Calculated properties

Formula & Method & Remark & Result \\
\hline
cubic CaS(100) grown on rhombohedral NaInSe$_2$(10$\bar{1}$4) & r²SCAN+rVV10 & - & work of separation 0.927 J/m²; shortest distance across 2.77 Å; interface dipole -0.959 eV \\
tetragonal ZrO$_2$(001) grown on tetragonal Ba$_4$Sb$_2$O(001) & r²SCAN+rVV10 & - & work of separation 0.833 J/m²; shortest distance across 2.74 Å; interface dipole 1.26 eV \\
CsCl-type YbPd(110) grown on cubic InAs(110) & r²SCAN+rVV10 & this method failed a lab check: work of separation & work of separation 1.68 J/m² \\
Pbam Ca2SnO4(010) on Fm-3m CaO(100) & r²SCAN+rVV10 & - & work of separation 1.83 J/m²; shortest distance across 2.12 Å; interface dipole 2.47 eV \\
orthorhombic PtO$_2$(100) grown on rhombohedral YOF(0001) & r²SCAN+rVV10 & - & work of separation 1.33 J/m²; shortest distance across 1.97 Å; interface dipole 1.24 eV \\
rhombohedral NaHoS$_2$(0001) grown on hexagonal TlInS$_2$(0001) & r²SCAN+rVV10 & - & work of separation 0.93 J/m²; shortest distance across 3.01 Å; interface dipole -2.05 eV \\
Os(0001)/AlF$_3$(01$\bar{1}$2) (rhombohedral trifluoride type) & r²SCAN+rVV10 & this method failed a lab check: a work of adhesion's change between two substrates & work of separation 0.560 J/m²; work of adhesion (at most twice the metal's surface energy) 0.563 J/m²; contact angle 148 degrees \\
tetragonal MgSiAs$_2$(101) grown on tetragonal AgAlS$_2$(101), coincidence cell 3 & r²SCAN+rVV10 & - & work of separation 1.12 J/m²; shortest distance across 2.38 Å; interface dipole -1.28 eV \\